Calculated properties

PtMnLi3O6 [C2, no. 5] by DFT (r2SCAN) → electron mass (at 9° from the normal to the bc plane) 3.8 m_e, electron mass (along b) 4.3 m_e, electron mass (at 9° from c) 7.2 m_e
LaTi(PO4)2 [C2] by r²SCAN+U → electron mass (at 8° from the normal to the bc plane) 13 m_e, electron mass (along b) 30 m_e, electron mass (at 8° from c) 42 m_e
Na2RbSbBr6 [R3, no. 146] by r²SCAN+rVV10 → electron mass (in the ab plane) 5.0 m_e, electron mass (along c) 12 m_e
NpPr3Rb4S8 [R-3m, no. 166] by r²SCAN+rVV10 → electron mass (in the ab plane) 0.53 m_e, electron mass (along c) 0.78 m_e
Na4H3Cl [R-3m, no. 166] by DFT (r2SCAN) → electron mass (in the ab plane) 0.47 m_e, electron mass (along c) 0.93 m_e
C12H22N4O10 [P-1, no. 2] by r²SCAN+rVV10 → electron mass (at 2° from b) 3.8 m_e, electron mass (at 23° from the normal to the bc plane) 26 m_e
UK2RbF6 [R3, no. 146] by r²SCAN+U → electron mass (in the ab plane) 0.63 m_e, electron mass (along c) 0.59 m_e
Cs3ClF2 [P-3m1, no. 164] by r²SCAN+rVV10 → electron mass (in the ab plane) 0.47 m_e, electron mass (along c) 0.48 m_e
PaTiCl6 [C2/m] by r²SCAN+U+rVV10 → electron mass (along [10−1]) 1.6 m_e, electron mass (along b) 41 m_e, electron mass (along [101]) 44 m_e
V2IrS6 [P-1, no. 2] by r²SCAN+rVV10 → electron mass (at 5° from a) 3.0 m_e, electron mass (at 2° from the normal to the ac plane) 12 m_e, electron mass (at 18° from c) 18 m_e
C20H14Cl6Hg3N4 [P-1, no. 2] by r²SCAN+rVV10 → electron mass (at 10° from the normal to the ab plane) 0.47 m_e, electron mass (at 4° from a) 5.2 m_e
MnZnBaTe3 [Cmcm, no. 63] by r²SCAN+rVV10 → electron mass (along a) 0.16 m_e, electron mass (along c) 0.96 m_e, electron mass (along b) 1.4 m_e
C5H5AgClN5O4 [P-1, no. 2] by r²SCAN+rVV10 → electron mass (at 13° from [1−1−1]) 4.2 m_e, electron mass (at 25° from [111]) 18 m_e, electron mass (at 4° from [01−1]) 29 m_e
Ta3SeBr7 [P3m1] by r²SCAN+rVV10 → electron mass (in the ab plane) 7.5 m_e, electron mass (along c) 1.2 m_e
SrCl6F2 [P-1, no. 2] by r²SCAN+rVV10 → electron mass (along b) 0.17 m_e, electron mass (at 11° from the normal to the bc plane) 30 m_e
C6H4N4O2Zn [P212121] by r²SCAN+rVV10 → electron mass (along b) 4.3 m_e, electron mass (along c) 9.9 m_e, electron mass (along a) 14 m_e
In2TlRbBr4 [P2/m, no. 10] by r²SCAN+rVV10 → electron mass (along [101]) 0.28 m_e, electron mass (along b) 0.28 m_e, electron mass (along [10−1]) 1.0 m_e
BiPbSbO6 [P-31c, no. 163] by DFT (r2SCAN) → electron mass (in the ab plane) 0.47 m_e, electron mass (along c) 0.58 m_e
MnK6Se4 [P63mc, no. 186] by r²SCAN+rVV10 → electron mass (in the ab plane) 0.39 m_e, electron mass (along c) 0.44 m_e
Ir5Ta4Sb5 [I-4, no. 82] by DFT (r2SCAN) → electron mass (in the ab plane) 0.88 m_e, electron mass (along c) 0.41 m_e
KBiNO3Cl3 [P21/c, no. 14] by DFT (r2SCAN) → electron mass (at 17° from c) 5.7 m_e, electron mass (along b) 7.8 m_e, electron mass (at 17° from the normal to the bc plane) 9.4 m_e
orthorhombic RbClO4 by DFT (r2SCAN) → electron mass (along c) 0.57 m_e, electron mass (along b) 0.57 m_e, electron mass (along a) 0.59 m_e
Ru2Bi5O12 [C2/m, no. 12] by DFT (r2SCAN) → electron mass (at 14° from a) 1.2 m_e, electron mass (along b) 5.0 m_e, electron mass (at 14° from the normal to the ab plane) 6.0 m_e
HgK2GeBr6 [R3, no. 146] by r²SCAN+rVV10 → electron mass (in the ab plane) 0.30 m_e, electron mass (along c) 0.35 m_e